{"compound": "Ni13Nd3B2", "space_group": "P6/mmm, no. 191", "method": "RPBE", "conventional cell volume [Å³]": 247.7, "number of formula units Z": 1, "volume per atom [Å³]": 13.76}
{"compound": "Sc27KAs24Te6", "space_group": "P31m, no. 157", "method": "r2SCAN+rVV10", "volume of the conventional unit cell [Å³]": 1329, "number of atoms in the cell": 58}
{"compound": "Pb2SbBr", "space_group": "P3m1, no. 156", "method": "DFT-PBE", "cell volume (4 atoms) [Å³]": 158.1, "volume per atom [Å³]": 39.53}
{"compound": "SnZnN2", "space_group": "P3m1, no. 156", "method": "hybrid DFT (HSE06)", "volume of the conventional unit cell (4 atoms) [Å³]": 48.44}
{"compound": "ZnMg3O4", "space_group": "Cmmm, no. 65", "method": "DFT-PBEsol", "volume of the unit cell [Å³]": 151.0, "number of formula units Z": 2, "volume per atom [Å³]": 9.436}
{"compound": "AlGaNiRu", "space_group": "P4mm, no. 99", "method": "DFT (LDA)", "volume of the unit cell [Å³]": 49.18, "number of atoms in the cell": 4}
{"compound": "Ac4N2O3", "space_group": "C2/m, no. 12", "method": "DFT (r2SCAN)", "unit cell volume (Z = 2) [Å³]": 391.4}
{"compound": "Mo3Nb3Si2", "space_group": "R32, no. 155", "method": "DFT (r2SCAN)", "volume of the unit cell (hexagonal axes) [Å³]": 371.8, "number of formula units Z": 3, "volume per atom [Å³]": 15.49}
{"compound": "C24H12", "space_group": "P21/c", "method": "r2SCAN+rVV10", "unit-cell volume [Å³]": 676.3, "number of atoms in the cell": 72}
{"compound": "ordered Zr0.5Ti0.5O2", "space_group": "P21212, no. 18", "method": "PET-OMAD-S (machine-learned potential)", "cell volume (12 atoms) [Å³]": 134.6}
{"compound": "Cs2HgCl", "space_group": "Cmcm", "method": "BEEF-vdW", "volume of the conventional unit cell (16 atoms) [Å³]": 833.6, "volume per atom [Å³]": 52.10}
{"compound": "Ni3SiH", "space_group": "Pm-3m, no. 221", "method": "DFT (r2SCAN)", "volume of the unit cell (5 atoms) [Å³]": 44.10}
{"compound": "CdBeSe2", "space_group": "Pmc21, no. 26", "method": "PET-OMat-S (machine-learned potential)", "cell volume V (8 atoms) [Å³]": 183.3}
{"compound": "WNiO4", "space_group": "P2/c, no. 13", "method": "DFT-PBE", "volume of the conventional unit cell [Å³]": 130.3, "number of atoms in the cell": 12, "volume per atom [Å³]": 10.86}
{"compound": "NbTaO5", "space_group": "P2/m, no. 10", "method": "DFT-PBEsol", "unit cell volume (Z = 2) [Å³]": 241.2}
{"compound": "cubic SrTiO3", "space_group": "Pm-3m", "method": "rigid-ion Morse (force field)", "volume of the conventional unit cell (Z = 1) [Å³]": 60.36}
{"compound": "SnCu3O4", "space_group": "Pc", "method": "DFT-PBEsol", "cell volume (16 atoms) [Å³]": 193.9}
{"compound": "CsIF", "space_group": "I4/mmm", "method": "r2SCAN+SOC", "unit-cell volume [Å³]": 413.8, "number of atoms in the cell": 12}
{"compound": "GaNiMn2", "space_group": "I4/mmm, no. 139", "method": "DFT (r2SCAN)", "unit cell volume (Z = 2) [Å³]": 104.1}
{"compound": "Pb3SiO5", "space_group": "I4/mcm, no. 140", "method": "DFT-PBEsol", "volume of the unit cell [Å³]": 525.5, "number of formula units Z": 4}
{"compound": "C10H10N2O8", "space_group": "P-1", "method": "r2SCAN+rVV10", "volume of the unit cell [Å³]": 529.2, "number of atoms in the cell": 60, "volume per atom [Å³]": 8.820}
{"compound": "Bi2Ba2O5", "space_group": "P21/c, no. 14", "method": "DFT (r2SCAN)", "cell volume (Z = 2) [Å³]": 339.3}
{"compound": "Cu3RhHf2", "space_group": "P4mm, no. 99", "method": "DFT (r2SCAN)", "unit cell volume [Å³]": 91.20, "number of formula units Z": 1}
{"compound": "PtGdMgGe2", "space_group": "I-4m2, no. 119", "method": "DFT (r2SCAN)", "conventional cell volume [Å³]": 188.6, "number of formula units Z": 2}
{"compound": "Mn6S3SeTe2", "space_group": "Cm, no. 8", "method": "DFT-PBEsol", "unit cell volume (24 atoms) [Å³]": 585.7}
{"compound": "HfAg3KSe4", "space_group": "P-43m, no. 215", "method": "r2SCAN+D3(BJ)-ATM", "volume of the unit cell (9 atoms) [Å³]": 267.0}
{"compound": "Sn2AuSb3", "space_group": "Cc, no. 9", "method": "DFT-PBEsol", "cell volume V (Z = 4) [Å³]": 799.6}
{"compound": "NiCo2Ru3WTi", "space_group": "I212121, no. 24", "method": "BEEF-vdW", "volume of the conventional unit cell [Å³]": 419.8, "number of atoms in the cell": 32}
{"compound": "ZrCuO3", "space_group": "P-1, no. 2", "method": "DFT (r2SCAN)", "cell volume V [Å³]": 800.8, "number of formula units Z": 14, "volume per atom [Å³]": 11.44}
{"compound": "In6As5Sb", "space_group": "P3m1, no. 156", "method": "r2SCAN+D3(BJ)", "unit cell volume [Å³]": 350.2, "number of formula units Z": 1, "volume per atom [Å³]": 29.19}
{"compound": "CdHg3Ca2O6", "space_group": "P-3m1, no. 164", "method": "DFT (r2SCAN)", "unit cell volume [Å³]": 203.5, "number of formula units Z": 1, "volume per atom [Å³]": 16.96}
{"compound": "Mo2Nb", "space_group": "Fmmm, no. 69", "method": "PET-MAD-S 1.6 (machine-learned potential)", "unit cell volume [Å³]": 197.3, "number of atoms in the cell": 12, "volume per atom [Å³]": 16.45}